Calculations on CaMn2TiO6 [R3] with DFT (PBE) yield a magnetic moment of 0.00 μB per formula unit.
Calculations on barium disulfide [I4/mcm] with r2SCAN meta-GGA yield a magnetic moment of 0.00 μB per formula unit.
Calculations on CuPt2Se4 [Fd-3m] with r2SCAN+rVV10 yield a magnetic moment of 0.00 μB per formula unit.
With r2SCAN meta-GGA, we obtain for NaYZrS4 [P2/m] a magnetic moment of 0.00 μB per formula unit.
Calculations on Ca2SnGeTe4 [Pm] with r2SCAN+rVV10 yield a magnetic moment of 0.00 μB per formula unit.
Calculations on Pa2Br8Cl [C2/m] with r2SCAN+rVV10 yield a magnetic moment of 1.00 μB per formula unit.
With r2SCAN+U, we obtain for BaMnCrO6 [P-1] (remark: the magnetic order is undecided) a magnetic moment of 3.00 μB per formula unit.
With HSE06 hybrid DFT, we obtain for SrCaFeN2 [C2/m] (remark: not the ground state) a magnetic moment of 2.0 μB per formula unit.
With r2SCAN meta-GGA, we obtain for MnFe2Pd [P63/mmc] a magnetic moment of 0.00 μB per formula unit.
Calculations on LaCoTeO6 [P312] with r2SCAN meta-GGA yield a magnetic moment of 0.00 μB per formula unit.
With r2SCAN+rVV10, we obtain for ScTe2O5Cl [P-1] a magnetic moment of 0.00 μB per formula unit.
With r2SCAN meta-GGA, we obtain for Na11LiAl4F24 [R-3] a magnetic moment of 0.00 μB per formula unit.